Within r²SCAN, tetradymite-type Hf<sub>2</sub>PTe<sub>2</sub> is found to have a root-mean-square Fermi velocity of 0.70 ×10⁶ m/s, a logarithmic average phonon frequency ω<sub>log</sub> of 13 meV, an Allen–Dynes root-mean-square phonon frequency ω<sub>2</sub> of 18 meV, a λ⟨ω²⟩ of 130 meV², a λ-weighted median phonon energy of 11 meV and a highest phonon energy ħω_max of 44 meV.
Within r²SCAN, La3Ta2N6 [I4/mmm] is found to have a root-mean-square Fermi velocity of 0.64 ×10⁶ m/s, a logarithmic average phonon frequency ω<sub>log</sub> of 25 meV, an Allen–Dynes root-mean-square phonon frequency ω<sub>2</sub> of 37 meV, a λ⟨ω²⟩ of 530 meV², a λ-weighted median phonon energy of 28 meV and a highest phonon energy ħω_max of 110 meV.